[PET-OMat-S (machine-learned potential)] C₃NbTaW₂ (R3m): unit cell volume (hexagonal axes) = 251.6 Å³, number of formula units Z = 3